Al₄SbAs₃(100) [P-43m], top layer half a layer of SbAs, then 2 Al | r2SCAN+rVV10 | surface energy per unit area 1.20 J/m^2
K₃LiP₂O₇(001) [C222₁], top layer half a layer of K, then O | r2SCAN | surface energy per unit area 0.40 J/m^2
stannite Cu2CdSiTe4 [I-42m], (103) surface | r2SCAN | surface energy per unit area 0.41 J/m^2
chalcopyrite MgSiP₂(102) | r2SCAN+rVV10 | surface energy per unit area 1.03 J/m^2
Zn2InPN4 [Pmn21], (010) surface, ending in Zn2N2 over N | r2SCAN | surface energy per unit area 1.22 J/m^2
NaAu₃₁S₁₆(01-12) [R-3m] | r2SCAN (remark: perhaps lowered by a distortion) | surface energy per unit area 0.47 J/m^2
Ti₉Mo₆N₁₄(10-12) [P6₃/mcm] | r2SCAN | surface energy per unit area 2.18 J/m^2
Pd2Al [Pnma], (100) surface, 8.1 Å film | MEAM (force field) | surface energy per unit area 1.55 J/m^2
Pd₃Cu₁₃(100) [Amm2] | r2SCAN | surface energy per unit area 1.71 J/m^2
CsPdBr₃(110) [C2/c], slab thickness = 6.3 Å | r2SCAN | surface energy per unit area 0.12 J/m^2
CaCu₇P₈N₁₆(101) [I-4] | r2SCAN | surface energy per unit area 0.59 J/m^2
KScSeTe(11-20) [R3m], slab thickness = 4.1 Å | HSE03 (remark: doubtful: it includes the strain energy of another functional's geometry) | surface energy per unit area 0.26 J/m^2
C₂Te₂F₆(110) [P2₁/c] | r2SCAN+D4 | surface energy per unit area 0.08 J/m^2
La₂AlSb₄(111) [P-4m2], top layer half a layer of Al, then La | r2SCAN+rVV10 | surface energy per unit area 0.83 J/m^2
InGaTe2 [I4/mcm], (101) surface, 7.8 Å film | HISS (remark: doubtful: it includes the strain energy of another functional's geometry) | surface energy per unit area 0.35 J/m^2
NdRh₂Si₂(103) [I4/mmm], top layer Rh, then Si | r2SCAN | surface energy per unit area 1.59 J/m^2